{"formula": "hexagonal close-packed osmium", "xc": "DFT-PBEsol", "remark": "doubtful", "⟨v_F⟩ [10⁵ m/s]": 8.015}
{"formula": "N2NbRu", "sg": "P-6m2", "case": "in the unit cell of TaNbN2", "xc": "DFT-PBEsol", "average nearest-neighbor distance [Å]": 2.187, "average distance from the Ru site to its 6 nearest neighbors [Å]": 2.278}
{"formula": "tin(IV) dichloride difluoride (SnCl2F2)", "sg": "I4/mmm", "xc": "hybrid DFT (HSE06)", "calculated E_g (direct) [eV]": 3.96}
{"formula": "CoCuAl", "sg": "Pm", "xc": "DFT-PBE", "calculated bandgap energy [eV]": 0.00}